{"formula": "Mg2ZnAl", "sg": "P4mm", "xc": "r2SCAN+D4", "remark": "doubtful: it includes the strain energy of another functional's geometry", "relative energy vs. the P63/mmc polymorph [meV atom⁻¹]": -18.67}